DFT results

YSc2Rh3Ni6 (space group C2/m) / GAM (remark: another spin order may be lower) / net magnetic moment: 3.2 μB/formula unit
Mn2SO6 (space group P42/mnm) / r2SCAN / total magnetization: 0.00 μB per formula unit
RbBiO3 (space group P3) / r2SCAN / total magnetization per formula unit: 0.00 μ_B
FeTi2Si2 (space group P4/mbm) / LDA / total spin moment: 0.28 μB per formula unit
PtGaTaTe5 (space group C2/m) / r²SCAN+rVV10 (remark: the magnetic order is undecided) / magnetic moment per formula unit: 0.30 μB
Na2LiCl3 (space group P-3m1) / r2SCAN / total magnetization per formula unit: 0.00 μ_B
Zn2AsI (space group I-42d) / r2SCAN / magnetic moment: 0.00 μB per formula unit
Cs2Bi2NpS6 (space group C2/m) / r²SCAN+rVV10 / net moment: 0.00 μB/formula unit
Ni2AlZr2N5 (space group P1) / r2SCAN / magnetic moment: 1.0 μB/formula unit
PbInTe2 (space group R-3m) / r²SCAN+rVV10 / magnetic moment per formula unit: 0.00 μB
zirconium dialuminide (space group P6/mmm) / r2SCAN / total spin moment per formula unit: 0.00 μB
RbCu3I4 (space group P2) / r²SCAN+rVV10 / total spin moment: 0.00 μB per formula unit
SrVCr2O7 (space group Pmmn) / r2SCAN (remark: another spin order may be lower) / total magnetic moment per formula unit: 4.99 μB
AgZn2InTe4 (space group I-42m) / r²SCAN+rVV10 / total magnetization: 0.00 μB per formula unit
VHf2TaO8 (space group Cmm2) / LAK (remark: another spin order may be lower) / total magnetic moment: 2.00 μB/formula unit
Y2TeSe2 (space group Immm) / r²SCAN+rVV10 / net magnetic moment: 0.00 μB/formula unit